Computed values

compound & symmetry & method & remark & result \\
\hline
orthorhombic Y$_{4}$GeCBi & Cmcm, orthorhombic & DFT (r2SCAN) & - & ω$_{p}$ 2.39 eV; Fermi-surface rms average of v$_{F}$ 3.16 ×10⁵ m/s; interconnect figure of merit ρλ 29.6 ×10⁻¹⁶ Ω m²; minimum unscreened plasma frequency 2.29 eV; highest plasma frequency ω$_{p}$ in any direction 2.48 eV; resistivity scaling figure of merit ρλ for the best axis 28.4 ×10⁻¹⁶ Ω m² \\
monoclinic Ca$_{4}$O(PO$_{4}$)$_{2}$ & P2$_{1}$, monoclinic & DFT (r2SCAN) & signs depend on the cell's orientation & r$_{41}$ 0.50 pm/V; r$_{22}$ -0.46 pm/V; r$_{43}$ -0.26 pm/V; r$_{61}$ 0.14 pm/V; r$_{12}$ 0.11 pm/V; r$_{63}$ 0.03 pm/V \\